Ir3Ge7-type trimolybdenum heptaantimonide | AM05 | volume of the conventional unit cell (Z = 4): 863.6 Å³ | volume per atom: 21.59 Å³
Sr2IrPtGa4 (Pm) | PET-OMat-S (machine-learned potential) | volume of the conventional unit cell (8 atoms): 176.3 Å³
AgHg4O4I (Cc) | r2SCAN+rVV10 | volume of the conventional unit cell (40 atoms): 787.6 Å³
Ga$_{2}$MoSe$_{6}$ (P6$_{3}$/mmc, hexagonal) | r2SCAN+rVV10 | volume of the conventional unit cell: 418.9 Å³ | number of formula units Z: 2
Nb$_{2}$MoO$_{3}$ (P4/mmm, tetragonal) | PBEsol | volume of the conventional unit cell: 143.5 Å³ | number of formula units Z: 2 | volume per atom: 11.96 Å³
Y$_{2}$In$_{2}$AlN$_{5}$ (R-3m, rhombohedral) | HSE06 | volume of the conventional unit cell (hexagonal axes, 30 atoms): 372.5 Å³
ThCo$_{2}$Al$_{2}$ (I4/mmm, tetragonal) | r2SCAN | volume of the conventional unit cell: 172.2 Å³ | number of formula units Z: 2 | volume per atom: 17.22 Å³
AlB$_{3}$N$_{3}$P (Imm2, orthorhombic) | r2SCAN+D3(BJ) | volume of the conventional unit cell: 237.1 Å³ | number of atoms in the cell: 16